crystal  functional  remark  result
hexagonal MoTe2(0001) on a trigonal SnS2(0001) substrate  r2SCAN+rVV10  -  work of separation 0.304 J/m²; shortest distance across 3.80 Å; interface dipole -0.569 eV
I4/mmm Sr4P2O(001) on Fd-3m Ge(111)  r2SCAN+rVV10  -  work of separation 1.11 J/m²; shortest distance across 2.50 Å; interface dipole -2.20 eV
hexagonal ZnO(11-20) on a cubic GaP(100) substrate  r2SCAN+rVV10  -  work of separation 1.57 J/m²; shortest distance across 1.89 Å; interface dipole 0.411 eV
Fm-3m SrF2(110) on I4/mmm Bi2O2Se(103), fit 2  r2SCAN+rVV10  -  work of separation 0.693 J/m²; shortest distance across 2.42 Å; interface dipole -1.12 eV
orthorhombic perovskite-type CaSnO3(001)–Ni(001) interface  r2SCAN+rVV10  this method failed a lab check: a work of adhesion's change between two substrates  work of separation 2.18 J/m²; work of adhesion (at most twice the metal's surface energy) 2.18 J/m²; contact angle 105 degrees
Fm-3m CaF2(110) on P4/nmm SnO(001)  r2SCAN+rVV10  -  work of separation 0.29 J/m²; shortest distance across 3.37 Å; interface dipole 0.10 eV
B2 TbMg(110) on a monoclinic Y2SiO5(20-1) substrate  r2SCAN+rVV10  this method failed a lab check: work of separation  work of separation 1.40 J/m²
P63/mmc MoS2(0001) on R-3c LaAlO3(10-14), fit 3  r2SCAN+rVV10  -  work of separation 0.387 J/m²; shortest distance across 2.87 Å; interface dipole 0.0134 eV
cubic ZnSe(110) on a cubic Ge(110) substrate  r2SCAN+rVV10  -  work of separation 1.53 J/m²; shortest distance across 2.40 Å; interface dipole -0.10 eV
rhombohedral Bi2Te3(0001) on a cubic MgSe(100) substrate  r2SCAN+rVV10  -  work of separation 0.32 J/m²; shortest distance across 3.28 Å; interface dipole -0.05 eV
AlB2-type YSi2(10-10) on a hexagonal C(0001) substrate  r2SCAN+rVV10  -  work of separation 0.323 J/m²; shortest distance across 3.44 Å; contact potential 0.213 eV
I-42d ZnSnAs2(110) on P-4m2 AlInAs2(100) [zincblende (110)]  r2SCAN+rVV10  -  work of separation 1.70 J/m²; shortest distance across 2.43 Å; interface dipole -0.00154 eV
orthorhombic Ca2SiO4(100) on an orthorhombic MgGeN2(100) substrate  r2SCAN+rVV10  -  work of separation 1.87 J/m²; shortest distance across 1.97 Å; interface dipole -2.67 eV
Pnma NiSi(001) on P-4m2 InGaP2(100) [zincblende (110)]  r2SCAN+rVV10  this method failed a lab check: work of separation  work of separation 1.69 J/m²
scheelite-type BaWO4(101)–Ni(111) interface  r2SCAN+rVV10  this method failed a lab check: a work of adhesion's change between two substrates  work of separation 0.60 J/m²; work of adhesion (at most twice the metal's surface energy) 0.60 J/m²; contact angle 139 degrees
cubic LaS(100) on a rhombohedral CuGaO2(01-12) substrate  r2SCAN+rVV10  this method failed a lab check: work of separation  work of separation 1.15 J/m²